First-principles data

formula	space group	theory	bulk modulus B [GPa]
Fe₄ZnMg₃P₁₆O₄₈	P2, no. 3	r²SCAN+U	69